{"formula": "MnF2", "sg": "Pa-3", "expt.": "MnF2 (phase not stated): heat capacity = 15.96 cal/(mol K) (polycrystal, 298.15 K, smoothed values)", "xc": "r2SCAN+U", "molar heat capacity at constant volume at 50 K [J/(mol K)]": 12.6, "molar heat capacity at constant volume at 100 K [J/(mol K)]": 33.6, "molar heat capacity at constant volume at 200 K [J/(mol K)]": 57.3, "molar heat capacity at constant volume at 298 K [J/(mol K)]": 65.7, "molar heat capacity at constant volume at 600 K [J/(mol K)]": 72.3, "molar heat capacity at constant volume at 1000 K [J/(mol K)]": 73.8}
{"formula": "Y2NiRhO6", "sg": "P2_1/c", "xc": "r2SCAN+U", "molar heat capacity at constant volume at 50 K [J/(mol K)]": 25, "molar heat capacity at constant volume at 100 K [J/(mol K)]": 78, "molar heat capacity at constant volume at 200 K [J/(mol K)]": 157, "molar heat capacity at constant volume at 298 K [J/(mol K)]": 197, "molar heat capacity at constant volume at 600 K [J/(mol K)]": 234, "molar heat capacity at constant volume at 1000 K [J/(mol K)]": 244}
{"formula": "high-pressure (VO)2P2O7", "xc": "r2SCAN+U", "molar heat capacity at constant volume at 50 K [J/(mol K)]": 21, "molar heat capacity at constant volume at 100 K [J/(mol K)]": 73, "molar heat capacity at constant volume at 200 K [J/(mol K)]": 157, "molar heat capacity at constant volume at 298 K [J/(mol K)]": 208, "molar heat capacity at constant volume at 600 K [J/(mol K)]": 278, "molar heat capacity at constant volume at 1000 K [J/(mol K)]": 306}
{"formula": "NaAl(PO4)F", "sg": "C2/c", "xc": "DFT (r2SCAN)", "molar heat capacity at constant volume at 50 K [J/(mol K)]": 12.0, "molar heat capacity at constant volume at 100 K [J/(mol K)]": 43.2, "molar heat capacity at constant volume at 200 K [J/(mol K)]": 98.4, "molar heat capacity at constant volume at 298 K [J/(mol K)]": 131.2, "molar heat capacity at constant volume at 600 K [J/(mol K)]": 174.4, "molar heat capacity at constant volume at 1000 K [J/(mol K)]": 189.6}
{"formula": "åkermanite-type Sr2CoSi2O7", "xc": "r2SCAN+U", "molar heat capacity at constant volume at 50 K [J/(mol K)]": 42, "molar heat capacity at constant volume at 100 K [J/(mol K)]": 101, "molar heat capacity at constant volume at 200 K [J/(mol K)]": 172, "molar heat capacity at constant volume at 298 K [J/(mol K)]": 214, "molar heat capacity at constant volume at 600 K [J/(mol K)]": 268, "molar heat capacity at constant volume at 1000 K [J/(mol K)]": 287}
{"formula": "SrFe4Sb12", "sg": "Im-3", "xc": "DFT (r2SCAN)", "molar heat capacity at constant volume at 50 K [J/(mol K)]": 151, "molar heat capacity at constant volume at 100 K [J/(mol K)]": 298, "molar heat capacity at constant volume at 200 K [J/(mol K)]": 382, "molar heat capacity at constant volume at 298 K [J/(mol K)]": 405, "molar heat capacity at constant volume at 600 K [J/(mol K)]": 420, "molar heat capacity at constant volume at 1000 K [J/(mol K)]": 422}
{"formula": "delafossite CuCoO2", "xc": "r2SCAN+U", "molar heat capacity at constant volume at 50 K [J/(mol K)]": 10.0, "molar heat capacity at constant volume at 100 K [J/(mol K)]": 25.6, "molar heat capacity at constant volume at 200 K [J/(mol K)]": 52.4, "molar heat capacity at constant volume at 298 K [J/(mol K)]": 70.4, "molar heat capacity at constant volume at 600 K [J/(mol K)]": 90.4, "molar heat capacity at constant volume at 1000 K [J/(mol K)]": 96.0}
{"formula": "Y3Mg2VS8", "sg": "R-3m", "xc": "DFT (r2SCAN)", "molar heat capacity at constant volume at 50 K [J/(mol K)]": 66, "molar heat capacity at constant volume at 100 K [J/(mol K)]": 176, "molar heat capacity at constant volume at 200 K [J/(mol K)]": 284, "molar heat capacity at constant volume at 298 K [J/(mol K)]": 316, "molar heat capacity at constant volume at 600 K [J/(mol K)]": 340, "molar heat capacity at constant volume at 1000 K [J/(mol K)]": 346}